compound & symmetry & method & remark & result \\
\hline
Ga$_4$SnAs$_2$Se & I$\bar{4}$2m, #121 & DFT-PBEsol & - & cell volume V (Z = 2) 393.3 Å³ \\
Au$_2$CoIn & P3m1, #156 & SevenNet-l3i5 (machine-learned potential) & - & unit-cell volume (Z = 1) 68.78 Å³ \\
ordered Ga$_{0.2}$Al$_{0.8}$N & I$\bar{4}$, #82 & PET-OMat-S+D3(BJ) (machine-learned potential) & - & volume of the conventional unit cell (20 atoms) 212.9 Å³; volume per atom 10.64 Å³ \\
ZrW$_2$HfSi$_4$ & Pm, #6 & SevenNet-l3i5 (machine-learned potential) & doubtful: it relaxed to a cell whose proportions differ from the given one's by over 8% & unit cell volume (8 atoms) 125.0 Å³ \\
alpha-Hg$_2$MoO$_4$ & C2/c, #15 & r²SCAN+rVV10 & - & volume of the conventional unit cell (28 atoms) 446.6 Å³ \\
2H-PbI$_2$ & - & PBEsol+D3(BJ) & - & volume of the unit cell (Z = 1) 112.8 Å³ \\
AuIrS$_2$ & R$\bar{3}$m, #166 & DFT-r2SCAN & - & conventional cell volume (hexagonal axes) 230.6 Å³; number of formula units Z 3 \\
LaNiGe & P6$_3$/mmc, #194 & r²SCAN+rVV10 & - & cell volume V (6 atoms) 126.0 Å³ \\
CsInCl$_4$ & P4$_2$/nmc, #137 & DFT-PBEsol & - & unit cell volume (12 atoms) 451.8 Å³ \\
Cs2InGaTe4 & I-42m & r²SCAN+rVV10 & - & unit-cell volume 603.5 Å³; number of formula units Z 2; volume per atom 37.72 Å³ \\
FeAsO4 & Pmn21 & DFT-r2SCAN & not the ground state & conventional cell volume 133.7 Å³; number of atoms in the cell 12 \\
UN & R$\bar{3}$m, #166 & DFT-r2SCAN & - & volume of the conventional unit cell (hexagonal axes, 6 atoms) 88.80 Å³; volume per atom 14.80 Å³ \\
TiPt$_9$Cu$_2$ & P4/mmm, #123 & MACE-MPA-0 (machine-learned potential) & - & volume of the unit cell 178.9 Å³; number of formula units Z 1 \\
Ca$_3$N$_2$ & P6$_3$/mmc, #194 & DFT-PBEsol & - & volume of the unit cell 186.6 Å³; number of formula units Z 2 \\
O3-type NaCrS$_2$ & - & r²SCAN+rVV10 & - & cell volume V (hexagonal axes, Z = 3) 211.4 Å³ \\
Ca$_3$AgAu$_2$PSb$_2$ & Amm2, #38 & DFT-r2SCAN & - & volume of the conventional unit cell 415.3 Å³; number of atoms in the cell 18 \\
Ba$_2$CaPd$_4$Ge$_3$ & P$\bar{4}$m2, #115 & DFT-r2SCAN & - & conventional cell volume (10 atoms) 222.2 Å³ \\
Hf$_5$Cr$_3$Zn$_4$N$_4$ & Cm, #8 & MACE-MPA-0 (machine-learned potential) & doubtful: the cells may differ in a second way, such as a distortion that only some of them made, so their differences needn't come from the stated change & volume of the unit cell (Z = 2) 441.4 Å³ \\
ZnCu$_2$GeTeSe$_3$ & Cm, #8 & DFT-PBEsol & - & volume of the unit cell 362.1 Å³; number of formula units Z 2 \\
La$_2$MnCoSi$_2$ & P$\bar{4}$m2, #115 & DFT-PBEsol & - & unit cell volume (Z = 1) 115.8 Å³; volume per atom 19.29 Å³ \\
KI & Fm$\bar{3}$m, #225 & DFT-PBEsol & - & unit cell volume (8 atoms) 345.2 Å³; volume per atom 43.15 Å³ \\
TaS2 & R-3m & rVV10 & - & unit cell volume (hexagonal axes) 183.1 Å³; number of formula units Z 3 \\
cubic perovskite BaRuO$_3$ & - & DFT-r2SCAN & - & unit cell volume 64.70 Å³; number of atoms in the cell 5 \\
Fe$_5$Co$_2$PdNi$_2$ & P4/mmm, #123 & DFT-PBE & - & unit cell volume (Z = 1) 120.8 Å³; volume per atom 12.08 Å³ \\